pyrite CuTe2 | r2SCAN | rms vibrational amplitude of copper along a single axis at T = 298 K: 0.134 Å | rms vibrational amplitude of tellurium along a single axis at T = 298 K: 0.110 Å
MnPt (P4/mmm, no. 123) | r2SCAN | rms vibrational amplitude of manganese along a single axis at T = 298 K: 0.067 Å | rms vibrational amplitude of platinum along a single axis at T = 298 K: 0.062 Å
MnAsO4 (P21/c, no. 14) | r2SCAN+U | rms vibrational amplitude of manganese along a single axis at T = 298 K: 0.083 Å | rms vibrational amplitude of arsenic along a single axis at T = 298 K: 0.068 Å | rms vibrational amplitude of oxygen along a single axis at T = 298 K: 0.091 Å
Mg2NiWO6 (R3, no. 146) | r2SCAN+U | rms vibrational amplitude of magnesium along a single axis at T = 298 K: 0.075 Å | rms vibrational amplitude of nickel along a single axis at T = 298 K: 0.066 Å | rms vibrational amplitude of tungsten along a single axis at T = 298 K: 0.055 Å | rms vibrational amplitude of oxygen along a single axis at T = 298 K: 0.073 Å
Cs3LaI6 (P42/m, no. 84) | r2SCAN+rVV10 | rms vibrational amplitude of cesium along a single axis at T = 298 K: 0.206 Å | rms vibrational amplitude of lanthanum along a single axis at T = 298 K: 0.151 Å | rms vibrational amplitude of iodine along a single axis at T = 298 K: 0.209 Å
Cr3Si (Pm-3n) | r2SCAN | rms vibrational amplitude of chromium along a single axis at T = 298 K: 0.053 Å | rms vibrational amplitude of silicon along a single axis at T = 298 K: 0.058 Å
Ni4Ge3Si (P21/m) | r2SCAN | rms vibrational amplitude of nickel along a single axis at T = 298 K: 0.073 Å | rms vibrational amplitude of germanium along a single axis at T = 298 K: 0.072 Å | rms vibrational amplitude of silicon along a single axis at T = 298 K: 0.075 Å
Al2SiTe (I-42d, no. 122) | r2SCAN+rVV10 | rms vibrational amplitude of aluminum along a single axis at T = 298 K: 0.106 Å | rms vibrational amplitude of silicon along a single axis at T = 298 K: 0.099 Å | rms vibrational amplitude of tellurium along a single axis at T = 298 K: 0.096 Å
BaYAgS3 (Cmcm) | r2SCAN | rms vibrational amplitude of silver along a single axis at T = 298 K: 0.115 Å | rms vibrational amplitude of barium along a single axis at T = 298 K: 0.116 Å | rms vibrational amplitude of yttrium along a single axis at T = 298 K: 0.088 Å | rms vibrational amplitude of sulfur along a single axis at T = 298 K: 0.096 Å
Ba2VO4 (P21/c, no. 14) | r2SCAN+U | rms vibrational amplitude of barium along a single axis at T = 298 K: 0.097 Å | rms vibrational amplitude of vanadium along a single axis at T = 298 K: 0.079 Å | rms vibrational amplitude of oxygen along a single axis at T = 298 K: 0.121 Å
TaRhGe (Pnma, no. 62) | r2SCAN | rms vibrational amplitude of tantalum along a single axis at T = 298 K: 0.065 Å | rms vibrational amplitude of rhodium along a single axis at T = 298 K: 0.061 Å | rms vibrational amplitude of germanium along a single axis at T = 298 K: 0.063 Å
ZnSnAsP (I212121, no. 24) | r2SCAN | rms vibrational amplitude of zinc along a single axis at T = 298 K: 0.106 Å | rms vibrational amplitude of tin along a single axis at T = 298 K: 0.092 Å | rms vibrational amplitude of arsenic along a single axis at T = 298 K: 0.092 Å | rms vibrational amplitude of phosphorus along a single axis at T = 298 K: 0.092 Å